r2SCAN meta-GGA predicts that BaSr₂RuO₅ (Immm, orthorhombic) has a conventional cell volume of 273.8 Å³ and a number of atoms in the cell of 18.

MACE-MPA-0 (machine-learned potential) gives AuAgIn₃ (C2, monoclinic) a volume of the unit cell of 473.1 Å³ and a number of atoms in the cell of 20.

r²SCAN+rVV10 gives Tl₂CrPaSe₄ (P2/m, monoclinic) a unit-cell volume (8 atoms) of 213.9 Å³.

r2SCAN meta-GGA gives Sr₄GeSiB₄O₁₄ (P1, triclinic) a conventional cell volume (24 atoms) of 287.0 Å³.

PET-OMAD-S (machine-learned potential) predicts that BaLi2GeS4 (I-42m) has a conventional cell volume of 350.7 Å³, a number of formula units Z of 2 and a volume per atom of 21.92 Å³.

r2SCAN meta-GGA gives ZnCoF₆ (Fm-3m, cubic) a unit-cell volume (Z = 4) of 454.1 Å³ and a volume per atom of 14.19 Å³.

r2SCAN meta-GGA predicts that Mg₂RhGa (Fm-3m, cubic) has a unit cell volume (Z = 4) of 255.0 Å³ and a volume per atom of 15.94 Å³.

PET-OMAD-S (machine-learned potential) predicts that zinc-blende CdTe (F-43m) has a conventional cell volume of 274.1 Å³ and a number of formula units Z of 4.

GGA-PBEsol gives rock-salt scandium(III) nitride a unit-cell volume (Z = 4) of 89.00 Å³.

DFT-LDA gives Mg₄AsPN₆ (Cm, monoclinic) a cell volume V (Z = 2) of 268.4 Å³.

DFT-LDA predicts that V2MoS2Se4 (P3m1) (remark: doubtful) has a cell volume of 167.2 Å³ and a number of atoms in the cell of 9.

MACE-MPA-0 (machine-learned potential) gives TaSbS₅ (I4mm, tetragonal) a unit cell volume (Z = 2) of 496.7 Å³.

GGA-PBEsol gives PdZnPb₈ (C222, orthorhombic) a volume of the unit cell (20 atoms) of 547.8 Å³.

r2SCAN meta-GGA predicts that Cs2SeF6 (Fm-3m) has a unit-cell volume (36 atoms) of 755.3 Å³.

r2SCAN meta-GGA predicts that YLuMg₂P₂O₂ (P2/m, monoclinic) has a cell volume V (16 atoms) of 277.0 Å³ and a volume per atom of 17.31 Å³.

DFT-LDA predicts that CuAuAg₆In₄ (Cm, monoclinic) has a volume of the conventional unit cell of 417.2 Å³ and a number of atoms in the cell of 24.